Simulation summary

In7As2Sb5 in R3m was studied in revPBE0, where its unit-cell volume (hexagonal axes, 42 atoms) equals 1410 Å³. Rb2CmBr6 in #164 was studied in r²SCAN+rVV10, where its unit-cell volume (9 atoms) equals 307.6 Å³ and its volume per atom equals 34.18 Å³. Within r2SCAN meta-GGA, La3Au4Sn2 in C2/m is found to have a unit-cell volume of 458.9 Å³ and a number of atoms in the cell of 18. C22H16F6N4O8S2U in #2 was studied in r²SCAN+rVV10, where its unit-cell volume (Z = 1) equals 625.4 Å³.